Calculated properties

1. GaAlN2 [P3m1], +2% biaxial strain in the (11-20) plane, other dimensions held: HSE06@PBE calculated minimum direct energy gap 3.754 eV
2. L12 GeNi3: GGA-PBEsol Fermi-surface average of v_F 1.630 10⁵ m/s, direction-averaged Drude plasma frequency 1.774 eV, direction-averaged ρλ 25.49 10⁻¹⁶ Ω m²
3. P2S6Tl2 [Immm, #71]: r2SCANh calculated E_gap 2.7 eV
4. CaGaHSi [P3m1, #156], (0001) plane strained biaxially by +3%: PBEsol on HSE06 bands with spin–orbit coupling orientation-averaged electron mobility at 300 K 183.4 cm2/V·s, mean μ_e in the strained plane at 300 K 243.1 cm2/V·s, electron mobility perpendicular to the strained plane at 300 K 64.11 cm2/V·s, μ_p at 300 K (isotropic average) 442.4 cm2/V·s, μ_h (strain-plane average, 300 K) 486.1 cm2/V·s, hole drift mobility perpendicular to the plane of strain (T = 300 K) 354.9 cm2/V·s